amorphous Pr0.9Ti0.1O0.94N0.4 on 4H-SiC by r2SCAN with hybrid band edges (remark: a learned potential made the glass; 4f levels left out) => valence-edge offset (barrier for holes) 0.497 eV
trigonal Ge$_{2}$Sb$_{2}$Te$_{5}$(0001) covered by monoclinic Co$_{2}$Al$_{9}$(101) by r2SCAN+rVV10 with HSE06 band edges (remark: this method failed a lab check: a barrier's change between two metals on one substrate) => p-type Schottky barrier height 0.33 eV
Ta$_{3}$Y electrode on amorphous ZrO$_{2}$ by r2SCAN with HSE06 band edges (remark: a learned potential made the glass; doubtful) => p-type Schottky barrier height 4.31 eV
crystalline TaWN$_{2}$ electrode on amorphous HfO$_{2}$, with 7 interfacial O atoms per nm² by r2SCAN with HSE06 band edges (remark: a learned potential made the glass; doubtful) => p-type Schottky barrier height 3.412 eV
amorphous Si$_{0.8}$Dy$_{0.2}$O$_{1.9}$ gate dielectric on 4H-SiC by r2SCAN with hybrid band edges (remark: a learned potential made the glass; 4f levels left out) => valence-edge offset (barrier for holes) 2.882 eV
amorphous Zr0.9Dy0.1O1.95 on GaN by r2SCAN with hybrid band edges (remark: a learned potential made the glass; 4f levels left out) => valence-edge offset (barrier for holes) 1.087 eV
Ba$_{3}$Ru electrode on amorphous Al$_{2}$O$_{3}$ by r2SCAN with HSE06 band edges (remark: a learned potential made the glass; doubtful) => p-type Schottky barrier height 5.10 eV
W$_{3}$Mo electrode on amorphous HfO$_{2}$ by r2SCAN with HSE06 band edges (remark: a learned potential made the glass; doubtful) => p-type Schottky barrier height 4.046 eV
BaSi on amorphous HfO2 by r2SCAN with HSE06 band edges (remark: a learned potential made the glass; doubtful) => p-type Schottky barrier height 4.536 eV
Zr$_{3}$Mg electrode on amorphous ZrO$_{2}$ by r2SCAN with HSE06 band edges (remark: a learned potential made the glass; doubtful) => p-type Schottky barrier height 4.325 eV
Co$_{3}$Tl electrode on amorphous ZrO$_{2}$ by r2SCAN with HSE06 band edges (remark: a learned potential made the glass; doubtful) => p-type Schottky barrier height 3.741 eV
crystalline Ru$_{3}$Os electrode on amorphous Al$_{2}$O$_{3}$, with 4.5 interfacial O atoms per nm² by r2SCAN with HSE06 band edges (remark: a learned potential made the glass; doubtful) => p-type Schottky barrier height 3.216 eV
amorphous Si$_{0.8}$Ta$_{0.2}$O$_{2.1}$ gate dielectric on 4H-SiC by r2SCAN with hybrid band edges (remark: a learned potential made the glass) => valence-edge offset (barrier for holes) 3.186 eV
amorphous Ba$_{0.8}$Ti$_{0.2}$O$_{1.2}$ gate dielectric on GaN by r2SCAN with hybrid band edges (remark: a learned potential made the glass) => valence-edge offset (barrier for holes) 0.214 eV
largely disordered IrZr electrode on amorphous ZrO$_{2}$, with 2 interfacial O atoms per nm² by r2SCAN with HSE06 band edges (remark: a learned potential made the glass; doubtful) => p-type Schottky barrier height 4.217 eV
TaSi$_{3}$ electrode on amorphous HfO$_{2}$ by r2SCAN with HSE06 band edges (remark: a learned potential made the glass; doubtful) => p-type Schottky barrier height 3.885 eV
largely disordered MoSr electrode on amorphous HfSiO$_{4}$, with 2 interfacial O atoms per nm² by r2SCAN with HSE06 band edges (remark: a learned potential made the glass; doubtful) => p-type Schottky barrier height 5.21 eV
AlTa electrode on amorphous SiO$_{2}$ by r2SCAN with HSE06 band edges (remark: a learned potential made the glass; doubtful) => p-type Schottky barrier height 5.231 eV
amorphous HfO$_{2}$ gate dielectric on GaN(0001) by r2SCAN with hybrid band edges (remark: a learned potential made the glass; this method failed its lab check) => valence-edge offset (barrier for holes) 0.92 eV, internal photoemission threshold 5.10 eV [expt.: the interface of GaN with HfO2: valence band offset 0.3 eV (in size)]
Fm-3m Au(100) on P21/m Bi2In4S9(100) by r2SCAN+rVV10 with HSE06 band edges (remark: this method failed a lab check: a barrier's change between two metals on one substrate) => p-type Schottky barrier height 1.83 eV
CdLu electrode on amorphous ZrO$_{2}$ by r2SCAN with HSE06 band edges (remark: a learned potential made the glass; doubtful) => p-type Schottky barrier height 4.338 eV
amorphous Al$_{0.7}$Si$_{0.3}$O$_{1.65}$ gate dielectric on GaN by r2SCAN with hybrid band edges (remark: a learned potential made the glass) => valence-edge offset (barrier for holes) 1.385 eV
PtRu on amorphous SiO2 by r2SCAN with HSE06 band edges (remark: a learned potential made the glass; doubtful) => p-type Schottky barrier height 4.31 eV
tetragonal Bi$_{2}$O$_{2}$Se(103) covered by AlB2-type YSi$_{2}$(10$\bar{1}$0) by r2SCAN+rVV10 with HSE06 band edges (remark: this method failed a lab check: a barrier's change between two metals on one substrate) => p-type Schottky barrier height 0.95 eV
amorphous Ti$_{0.7}$Ta$_{0.3}$O$_{2.15}$ gate dielectric on 4H-SiC by r2SCAN with hybrid band edges (remark: a learned potential made the glass) => valence-edge offset (barrier for holes) 2.01 eV
amorphous SiTiO4 on GaN by r2SCAN with hybrid band edges (remark: a learned potential made the glass) => valence-edge offset (barrier for holes) 1.85 eV
largely disordered PbTa electrode on amorphous Al$_{2}$O$_{3}$, with 4.5 interfacial O atoms per nm² by r2SCAN with HSE06 band edges (remark: a learned potential made the glass; doubtful) => p-type Schottky barrier height 3.961 eV
amorphous Y$_{0.7}$Al$_{0.3}$O$_{0.91}$N$_{0.39}$ gate dielectric on 4H-SiC by r2SCAN with hybrid band edges (remark: a learned potential made the glass) => valence-edge offset (barrier for holes) 0.743 eV
crystalline Nb$_{3}$VC$_{4}$ electrode on amorphous HfO$_{2}$, with 2 interfacial O atoms per nm² by r2SCAN with HSE06 band edges (remark: a learned potential made the glass; doubtful) => p-type Schottky barrier height 2.817 eV
Sr3Ti on amorphous HfO2 by r2SCAN with HSE06 band edges (remark: a learned potential made the glass; doubtful) => p-type Schottky barrier height 4.561 eV
largely disordered WY electrode on amorphous HfO$_{2}$, with 7 interfacial O atoms per nm² by r2SCAN with HSE06 band edges (remark: a learned potential made the glass; doubtful) => p-type Schottky barrier height 4.674 eV
Os on amorphous HfO2 by r2SCAN with HSE06 band edges (remark: a learned potential made the glass; doubtful) => p-type Schottky barrier height 3.47 eV